GdF3 (Pnma, #62), at 300 K by DFT (r2SCAN) => phonon frequency at which cumulative κ_lat reaches 50% of the total 59 cm-1, phonon frequency at which cumulative κ_lat reaches 90% of the total 182 cm-1
SnBaSi3O9 (P-6c2, #188), electron carriers by r²SCAN+SOC => maximum power factor per unit relaxation time (PF/τ) at 300 K 3.0 ×10¹⁰ W/(m K² s), maximum power factor per unit relaxation time (PF/τ) at 600 K 8.0 ×10¹⁰ W/(m K² s), maximum power factor per unit relaxation time (PF/τ) at 900 K 15 ×10¹⁰ W/(m K² s)
Mg3B2O6 (Pnnm, #58), nitrogen dopant on an oxygen site (N_O), site 4g at 0.25 0.68 0, in the growth that favours it most by r²SCAN with HSE06 band edges => ΔEf(q = 0) with the Fermi energy at the VBM 2.71 eV, ΔEf(q = -1) with the Fermi energy at the VBM 5.65 eV
CuMgAs, (11-20) surface slab, about 8 Å thick (on the ordered crystal's own axes), with Cd for the outermost Mg by DFT (PBEsol) => average nearest-neighbor distance ⟨dNN⟩ 2.475 Å, thickness d from the bottommost to the topmost atom 6.944 Å, nearest-neighbour separation between a substitutional atom and the host film 2.665 Å
Co2Pt3 (Cmmm, #65) by PET-OMat-S (machine-learned potential) => average volume per atom 14.0 Å^3/atom
weberite-type NbNd3O7 (Pnma, #62) by hybrid DFT (HSE06) (remark: 4f levels left out) => computed band-gap energy 4.48 eV
ReVMo2Te8 (Imm2, #44), -1% biaxial strain in the (010) plane by evGW@r²SCAN => computed band-gap energy 1.02 eV
delta-WN, +2.25% shear strain between [0001] and [1-100] by DFT (r2SCAN) => average nearest-neighbor distance ⟨dNN⟩ 2.168 Å, shortest N–neighbor distance in the first coordination shell 2.168 Å, d_max from N to its first coordination shell 2.217 Å